When LaHf<sub>2</sub>Cu<sub>3</sub>In<sub>6</sub> [No. 12] is calculated with MACE-MPA-0 (machine-learned potential), the unit-cell volume is 507.5 Å³ and the number of formula units Z is 2.